Simulation summary

AuNa2Sb (Cmcm, orthorhombic), vacant Sb site (Va_Sb), at the chemical potential limit most favorable to the defect; r²SCAN+rVV10 with HSE06 band edges; formation energy with Fermi level in mid gap: 0.94 eV
CaP2Sr2 (Ibam, orthorhombic), substitutional Li on the Sr site (Li_Sr), at the chemical potential limit most favorable to the defect; r²SCAN+rVV10 with HSE06 band edges; formation energy with Fermi level in mid gap: 1.54 eV
ullmannite-type IrSbSe (P213, cubic), vacant Se site (Va_Se), at the chemical potential limit most favorable to the defect; r²SCAN with HSE06 band edges (remark: further charges may be stable); formation energy with Fermi level in mid gap: 2.81 eV
Suzuki phase CdCl8Na6, Cd-on-Na antisite (Cd_Na), at the chemical potential limit most favorable to the defect; r²SCAN with HSE06 band edges; formation energy with Fermi level in mid gap: -0.20 eV
AlCuTe2 (I-42d, tetragonal), substitutional N on the Te site (N_Te), at the chemical potential limit most favorable to the defect; r²SCAN+rVV10 with HSE06 band edges; formation energy with Fermi level in mid gap: 2.17 eV
Sc2Se3 (Fddd, orthorhombic), interstitial Li atom (Li_i), at the chemical potential limit most favorable to the defect; r²SCAN with HSE06 band edges; formation energy with Fermi level in mid gap: -0.72 eV
Cu2S (P43212, tetragonal), substitutional Li on the Cu site (Li_Cu), at the chemical potential limit most favorable to the defect; r²SCAN with HSE06 band edges; formation energy with Fermi level in mid gap: 0.33 eV
LaTa3O9 (Pnma), Ta vacancy, site 4a at 0 0 0, in the growth that favours it most; r²SCAN with HSE06 band edges; formation energy with Fermi level in mid gap: 4.79 eV
GaLaO4Sr (I4mm, tetragonal), substitutional Mg on the La site (Mg_La), at the chemical potential limit most favorable to the defect; r²SCAN with HSE06 band edges (remark: further charges may be stable); formation energy with Fermi level in mid gap: 1.71 eV
CdSO4·H2O (P21/c), O vacancy, site 4e at 0.28 0.1 0.23, in the growth that favours it most; r²SCAN with HSE06 band edges (remark: further charges may be stable); formation energy with Fermi level in mid gap: 2.09 eV
FePS (P21/c, monoclinic), substitutional As on the S site (As_S), at the chemical potential limit most favorable to the defect; r²SCAN with HSE06 band edges (remark: further charges may be stable); formation energy with Fermi level in mid gap: 0.97 eV
ordered CdSnAs0.5P1.5 (C2, monoclinic), vacant Sn site (Va_Sn), at the chemical potential limit most favorable to the defect; r²SCAN+rVV10 with HSE06 band edges; formation energy with Fermi level in mid gap: 1.63 eV